{"compound": "diamond cubic Si", "space_group": "Fd-3m", "method": "Tersoff (force field)", "volume of the unit cell (8 atoms) [Å³]": 160.3}
{"compound": "LaAgAu", "space_group": "C2/m, No. 12", "method": "r²SCAN", "volume of the unit cell (12 atoms) [Å³]": 288.5}
{"compound": "Li₂MgIn", "space_group": "Fm-3m, No. 225", "method": "PET-OMAD-S (machine-learned potential)", "volume of the unit cell (Z = 4) [Å³]": 292.7}
{"compound": "Ga₂Al₃BSb₆", "space_group": "Cm, No. 8", "method": "r²SCAN", "volume of the unit cell [Å³]": 655.9, "number of formula units Z": 2}
{"compound": "Mg₂AgInS₄", "space_group": "Cm, No. 8", "method": "HSE", "volume of the unit cell [Å³]": 379.2, "number of formula units Z": 2}
{"compound": "RuReO₆", "space_group": "R-3, No. 148", "method": "r²SCAN", "volume of the unit cell (hexagonal axes) [Å³]": 298.1, "number of formula units Z": 3, "volume per atom [Å³]": 12.42}
{"compound": "Bi3SbS4Br4", "space_group": "P1", "method": "rVV10", "volume of the unit cell (12 atoms) [Å³]": 341.8, "volume per atom [Å³]": 28.48}
{"compound": "Nb₄Ni₃P₈", "space_group": "P-4m2, No. 115", "method": "GGA-PBE", "volume of the unit cell [Å³]": 211.2, "number of atoms in the cell": 15}
{"compound": "Ga₂Se₂S₃", "space_group": "C2/m, No. 12", "method": "rVV10", "volume of the unit cell (Z = 2) [Å³]": 328.8}
{"compound": "C₂Cl₄S₂", "space_group": "P2₁/c, No. 14", "method": "HSE06+D3(BJ)", "volume of the unit cell [Å³]": 353.4, "number of atoms in the cell": 16, "volume per atom [Å³]": 22.09}
{"compound": "PtSnSb", "space_group": "P2/m, No. 10", "method": "GGA-PBEsol", "volume of the unit cell [Å³]": 139.7, "number of formula units Z": 2}
{"compound": "RbKUS₄", "space_group": "Cmcm, No. 63", "method": "r2SCAN+rVV10", "volume of the unit cell [Å³]": 849.5, "number of atoms in the cell": 28, "volume per atom [Å³]": 30.34}